Computed values

According to r2SCAN, SrCoS2O8 (#12) (remark: another spin order may be lower) has a net magnetic moment of 3.0 μB per formula unit.
According to revPBE, MnCoNi6 intermetallic (#25) (remark: another spin order may be lower) has a net magnetic moment of 8.56 μB per formula unit.
According to r2SCAN, BaPt12 (I4/mmm) has a net magnetic moment of 0.00 μB per formula unit.
According to r2SCAN, LuYHg2 intermetallic (#225) has a net magnetic moment of 0.00 μB per formula unit.
At the r2SCAN level, the potassium yttrium scandium oxide K2YScO4 (#12) shows a net magnetic moment of 0.00 μB per formula unit.
According to r2SCAN+U, the rubidium vanadium oxide Rb3V5O14 (#157) has a net magnetic moment of 0.00 μB per formula unit.
According to PBEsol, V2FePtNi4Pd4 (#1) (remark: another spin order may be lower) has a net magnetic moment of 5.88 μB per formula unit.
At the r2SCAN+U level, Mn2NbV3O12 (Pm) shows a net magnetic moment of 10.00 μB per formula unit.
According to r2SCAN+U, the nickel scandium oxide NiSc3O6 (#73) (remark: the magnetic order is undecided) has a net magnetic moment of 0.00 μB per formula unit.
According to r2SCAN+rVV10, HfTi3 (P63/mmc) has a net magnetic moment of 0.00 μB per formula unit.
According to OFR2, Co3PtNi4 (P4/mmm) has a net magnetic moment of 8.18 μB per formula unit.
At the r2SCAN level, the cobalt gold copper nitride Co2AuCuN (#123) (remark: not the ground state) shows a net magnetic moment of 0.00 μB per formula unit.
According to r2SCAN, the molybdenum gold aluminum carbide Mo2Au6AlC (#25) has a net magnetic moment of 0.00 μB per formula unit.
According to PBE, MgPtSi (Pnma) has a net magnetic moment of 0.00 μB per formula unit.
According to r2SCAN+rVV10, Ni3In2Bi5 (P-1) has a net magnetic moment of 0.00 μB per formula unit.
According to r2SCAN, the hafnium aluminum boride Hf11Al3B16 (#164) has a net magnetic moment of 0.00 μB per formula unit.
At the HISS level, TaCo3 intermetallic (#139) shows a net magnetic moment of 3.87 μB per formula unit.
At the r2SCAN level, InCr3V2S8 (Cm) (remark: the magnetic order is undecided) shows a net magnetic moment of 7.0 μB per formula unit.
According to r2SCAN, In24RhSi23O72 (#5) (remark: the magnetic order is undecided) has a net magnetic moment of 1.00 μB per formula unit.
According to r2SCAN, K4SnSi7As12 (#15) has a net magnetic moment of 0.00 μB per formula unit.
According to HLE17, the barium lanthanum ruthenium oxide Ba2LaRuO6 (#2) (remark: another spin order may be lower) has a net magnetic moment of 3.0 μB per formula unit.
According to r2SCAN+rVV10, CdSb2O6 (#163) has a net magnetic moment of 0.00 μB per formula unit.
At the r2SCAN+rVV10 level, the copper tin chloride Cu2SnCl4 (#97) shows a net magnetic moment of 0.00 μB per formula unit.
According to r2SCAN, ZrTa2B6 (P6/mmm) has a net magnetic moment of 0.00 μB per formula unit.
At the PBE level, chalcopyrite AgInTe2 shows a net magnetic moment of 0.00 μB per formula unit.
At the r2SCAN level, the manganese iron gallium silicide Mn6FeGaSi2 (#87) shows a net magnetic moment of 4.17 μB per formula unit.
At the SOGGA level, CrPd8 (I4/mmm) (remark: not the ground state) shows a net magnetic moment of 2.23 μB per formula unit.
According to PBE, Sr3Fe2O5Cl2 (#139) has a net magnetic moment of 0.00 μB per formula unit.
At the r2SCAN level, antiperovskite Sc3InN shows a net magnetic moment of 0.00 μB per formula unit.
According to LDA, CdIn intermetallic (#166) has a net magnetic moment of 0.00 μB per formula unit.
At the PBE+U level, Li6EuAl6 (C2/m) shows a net magnetic moment of 0.00 μB per formula unit.
According to r2SCAN+rVV10, Sc2ZrTe4 (C2/m) has a net magnetic moment of 0.00 μB per formula unit.